formula & symmetry & method & result \\
\hline
TlMnAs3S6 & P31c & DFT-r2SCAN & conduction-band density-of-states effective mass 2.9 mₑ; 300 K effective density of conduction-band states N_C 1.2e+20 per cm³; ΔE to next CB (same spin) 0.00 eV; m_h 4.8 mₑ; m_h* (DOS) 7.5 mₑ; 300 K effective density of valence-band states N_V 5.2e+20 per cm³ \\
Cs4AgCa3F12 & Im-3m & DFT-r2SCAN & conduction-band density-of-states effective mass 13 mₑ; 300 K effective density of conduction-band states N_C 1.1e+21 per cm³; ΔE to next CB (same spin) 4.88 eV; m_h 5.5 mₑ; m_h* (DOS) 8.4 mₑ; 300 K effective density of valence-band states N_V 6.1e+20 per cm³ \\
rhombohedral GdCr3(BO3)4 & - & r2SCAN+U & conduction-band density-of-states effective mass 2.3 mₑ; 300 K effective density of conduction-band states N_C 8.8e+19 per cm³; ΔE to next CB (same spin) 0.04 eV; separation between E_c↑ and E_c↓ 0.22 eV; m_h 3.7 mₑ; m_h* (DOS) 3.2 mₑ \\
Sr2FeAlO5 & Cmc2_1 & r2SCAN+U & conduction-band density-of-states effective mass 5.9 mₑ; 300 K effective density of conduction-band states N_C 3.6e+20 per cm³; ΔE to next CB (same spin) 0.00 eV; m_h 4.5 mₑ; m_h* (DOS) 6.3 mₑ; 300 K effective density of valence-band states N_V 4e+20 per cm³ \\
PbHgBr2 & R-3m & r2SCAN+rVV10 & conduction-band density-of-states effective mass 0.39 mₑ; 300 K effective density of conduction-band states N_C 6e+18 per cm³; ΔE to next CB 1.62 eV; m_h 0.70 mₑ; m_h* (DOS) 1.5 mₑ; 300 K effective density of valence-band states N_V 4.7e+19 per cm³ \\
Mg30ZnTiO32 & P4/mmm & r2SCAN+U & conduction-band density-of-states effective mass 0.27 mₑ; 300 K effective density of conduction-band states N_C 3.6e+18 per cm³; ΔE to next CB (same spin) 0.55 eV; separation between E_c↑ and E_c↓ 0.04 eV; m_h* (DOS) 19 mₑ; 300 K effective density of valence-band states N_V 2.1e+21 per cm³ \\
Ce2AcCuN4 & Cmcm & DFT-r2SCAN & conduction-band density-of-states effective mass 9.3 mₑ; 300 K effective density of conduction-band states N_C 7.2e+20 per cm³; ΔE to next CB 0.00 eV; m_h 2.8 mₑ; m_h* (DOS) 6.7 mₑ; 300 K effective density of valence-band states N_V 4.4e+20 per cm³ \\
RbK2Au3P2 & R-3m & r2SCAN+rVV10 & conduction-band density-of-states effective mass 0.41 mₑ; 300 K effective density of conduction-band states N_C 6.5e+18 per cm³; ΔE to next CB 0.53 eV; m_h 0.65 mₑ; m_h* (DOS) 1.7 mₑ; 300 K effective density of valence-band states N_V 5.4e+19 per cm³ \\
Mg3Ta2O8 & Cmce & DFT-r2SCAN & conduction-band density-of-states effective mass 0.51 mₑ; 300 K effective density of conduction-band states N_C 9.1e+18 per cm³; ΔE to next CB 0.37 eV; m_h 6.2 mₑ; m_h* (DOS) 9.0 mₑ; 300 K effective density of valence-band states N_V 6.7e+20 per cm³ \\
Hf(HPO3)2 & P-3 & r2SCAN+rVV10 & conduction-band density-of-states effective mass 1.1 mₑ; 300 K effective density of conduction-band states N_C 2.8e+19 per cm³; ΔE to next CB 0.34 eV; m_h 3.2 mₑ; m_h* (DOS) 4.8 mₑ; 300 K effective density of valence-band states N_V 2.7e+20 per cm³ \\
Na2NbO2(AsO4) & C2/c & DFT-r2SCAN & conduction-band density-of-states effective mass 6.1 mₑ; 300 K effective density of conduction-band states N_C 3.8e+20 per cm³; ΔE to next CB 0.00 eV; m_h 10 mₑ; m_h* (DOS) 12 mₑ; 300 K effective density of valence-band states N_V 1.1e+21 per cm³ \\
RbMg4As2P & P4/mmm & r2SCAN+rVV10 & conduction-band density-of-states effective mass 0.47 mₑ; 300 K effective density of conduction-band states N_C 8.1e+18 per cm³; ΔE to next CB 0.53 eV; m_h 0.86 mₑ; m_h* (DOS) 2.1 mₑ; 300 K effective density of valence-band states N_V 7.9e+19 per cm³ \\
V3OI7 & P3m1 & r2SCAN+U+rVV10 & conduction-band density-of-states effective mass 5.2 mₑ; 300 K effective density of conduction-band states N_C 3e+20 per cm³; ΔE to next CB (same spin) 0.00 eV; separation between E_c↑ and E_c↓ 1.73 eV; m_h 0.74 mₑ; m_h* (DOS) 1.8 mₑ \\
GdTbAg2Te4 & Cmm2 & r2SCAN+rVV10 & conduction-band density-of-states effective mass 0.73 mₑ; 300 K effective density of conduction-band states N_C 1.6e+19 per cm³; ΔE to next CB (same spin) 0.04 eV; m_h 0.45 mₑ; m_h* (DOS) 0.44 mₑ; 300 K effective density of valence-band states N_V 7.3e+18 per cm³ \\
KAl5S8 & C2/m & DFT-r2SCAN & conduction-band density-of-states effective mass 1.4 mₑ; 300 K effective density of conduction-band states N_C 4.2e+19 per cm³; ΔE to next CB 0.23 eV; m_h 1.5 mₑ; m_h* (DOS) 5.0 mₑ; 300 K effective density of valence-band states N_V 2.8e+20 per cm³ \\
Sr2La6Cu3IrO16 & C2/m & DFT-r2SCAN & conduction-band density-of-states effective mass 3.2 mₑ; 300 K effective density of conduction-band states N_C 1.5e+20 per cm³; ΔE to next CB (same spin) 0.33 eV; separation between E_c↑ and E_c↓ 0.58 eV; m_h 13 mₑ; m_h* (DOS) 7.4 mₑ \\